DFT results

Free holes in InSiS3 (P-31m) was studied in r²SCAN + spin-orbit coupling, where its Seebeck coefficient (1e+18 cm⁻³ doping, 900 K) equals 741 μV/K, its Seebeck coefficient (1e+19 cm⁻³ doping, 900 K) equals 543 μV/K, its Seebeck coefficient (1e+20 cm⁻³ doping, 900 K) equals 345 μV/K and its Seebeck coefficient (1e+21 cm⁻³ doping, 900 K) equals 150 μV/K.
Conduction electrons in WSeS (P-3m1) was studied in r²SCAN + spin-orbit coupling (remark: The undoped crystal's own electrons and holes change the coefficient by 10 μV/K or more up to 10¹⁸ per cm³ at 900 K, and the second set's often at heavier doping and lower temperature too. Those values hang on the gap, and on giving electrons and holes the same relaxation time. r2SCAN usually makes a gap too narrow. HSE06 gives these bands a gap of 1.33 eV), where its Seebeck coefficient (1e+18 cm⁻³ doping, 900 K) equals -570 μV/K, its Seebeck coefficient (1e+19 cm⁻³ doping, 900 K) equals -530 μV/K, its Seebeck coefficient (1e+20 cm⁻³ doping, 900 K) equals -337 μV/K and its Seebeck coefficient (1e+21 cm⁻³ doping, 900 K) equals -158 μV/K.
Within r²SCAN + spin-orbit coupling, electrons in YSc3S6 (P21/m) (remark: The undoped crystal's own electrons and holes change the coefficient by 10 μV/K or more up to 10¹⁸ per cm³ at 900 K, and the second set's often at heavier doping and lower temperature too. Those values hang on the gap, and on giving electrons and holes the same relaxation time. r2SCAN usually makes a gap too narrow. HSE06 gives these bands a gap of 1.55 eV) is found to have a Seebeck coefficient (1e+18 cm⁻³ doping, 900 K) of -563 μV/K, a Seebeck coefficient (1e+19 cm⁻³ doping, 900 K) of -422 μV/K, a Seebeck coefficient (1e+20 cm⁻³ doping, 900 K) of -228 μV/K and a Seebeck coefficient (1e+21 cm⁻³ doping, 900 K) of -63 μV/K.
Holes in Ca3(BO3)P (P63/mmc) was studied in r²SCAN + spin-orbit coupling, where its Seebeck coefficient (1e+18 cm⁻³ doping, 900 K) equals 838 μV/K, its Seebeck coefficient (1e+19 cm⁻³ doping, 900 K) equals 640 μV/K, its Seebeck coefficient (1e+20 cm⁻³ doping, 900 K) equals 441 μV/K and its Seebeck coefficient (1e+21 cm⁻³ doping, 900 K) equals 243 μV/K.